Crystal; Symmetry; Case; Functional; Magnetic moment per atom [μB per atom]
TaV5Mn6; Cmmm; -; DFT-r2SCAN; 0.17
GaAlSb2; R3m, no. 160; -; HSEsol; 0.00
Sc4HfZr; C2/c, no. 15; -; DFT-r2SCAN; 0.27
Mn2CoInN; P4/mmm; -2% biaxial strain in the (001) plane; DFT-PBEsol; 0.65